{"formula": "SnGe3SSe3", "sg": "Cm", "xc": "PET-OMat-S (machine-learned potential)", "unit-cell volume [Å³]": 390.9, "number of formula units Z": 2}